Task: estimate the DFT-r2SCAN result for Zr2TiZn6 (P6/mmm).
Answer: volume of the unit cell (Z = 1) 147.3 Å³

Task: estimate the DFT-HSE06 result for Ca4Ag2BiSbS8 (C2/m).
Answer: volume of the unit cell (Z = 2) 724.9 Å³